Y6Sn5 in Ibam
functional: r²SCAN
DOS at EF with SOC: 0.57 per eV per atom

Sn3InCu4La2 in #115, tin-119 Mössbauer spectra
functional: r²SCAN
mean IS (vs. CaSnO3 or SnO2): 1.73 mm/s

Lu2GeO5 in P21/c, neutral O vacancy, site 4e at 0.4 0.68 0.49, O-rich
functional: r²SCAN
defect formation energy: 3.94 eV

IrLaGeSi2 in #107
functional: HSE06
theoretical energy band gap: 0.00 eV

PuLa2LiS5 in #36
functional: r²SCAN
magnetic moment: 0.00 μB/atom

ZrCu2RbCl8 in #2
functional: r²SCAN+rVV10 shifted to the HSE06 gap
theoretical absorption onset energy minus bandgap: 0.01 eV
optical absorption edge at 10 μm⁻¹ (direct transitions only): 1.08 eV
optical absorption coefficient for vertical transitions at a wavelength of 589 nm: 1.2 per μm
ideal solar cell efficiency η (thickness L = 0.5 μm, direct absorption): 22.2 %

CdNa2Cl4 in #55
functional: r²SCAN
Frohlich constant for electrons: 3.41
stabilisation energy of the electron polaron: 96 meV
polaron-renormalized electron effective mass: 0.91 m0
average energy of the polar longitudinal-optic modes: 27 meV

SnHgNa2I6 in #146
functional: r²SCAN+rVV10
E_above_hull: 41 meV/atom
cohesive energy: 2.32 eV per atom
calculated density: 4.81 g/cc
SOC-corrected formation energy: -0.792 eV per atom

Pd2Fe2TiHf2As4 in #6
functional: r²SCAN
Drude plasma energy ħΩ_p: 1.26 eV
r.m.s. Fermi speed: 2.56 ×10⁵ m/s
resistivity–mean free path product (ρλ): 82.8 ×10⁻¹⁶ Ω m²
minimum plasma energy ħω_p: 0.76 eV
largest principal plasma frequency: 1.54 eV
resistivity × MFP along the best axis: 56.5 ×10⁻¹⁶ Ω m²

a-Hf28.4Al6.7La2.2O47.6N15
functional: r²SCAN+rVV10
remark: a learned potential made the glass; this method failed its lab check; its conductivities tend to be low
Allen-Feldman thermal conductivity at 600 K: 0.931 W m-1 K-1

LiTlPo in P4/nmm
functional: r²SCAN+rVV10
Tl 6s PDOS per atom integrated over occupied states: 1.9
mean energy of the filled thallium 6s states measured from the valence band edge: -5.11 eV
Tl 6p PDOS per atom integrated over occupied states: 1.2
mean energy of the filled thallium 6p states measured from the valence band edge: -2.79 eV
Po 6p PDOS per atom integrated over occupied states: 4.7
mean energy of the filled polonium 6p states measured from the valence band edge: -1.68 eV

CdSiP2 in #122, Si vacancy defect
functional: r²SCAN with HSE06 band edges
no. of unpaired electrons for defect charge +2: 0.00
no. of unpaired electrons for defect charge 0: 0.00
no. of unpaired electrons for defect charge -2: 0.00
no. of unpaired electrons for defect charge -3: 1
no. of unpaired electrons for defect charge -4: 0.00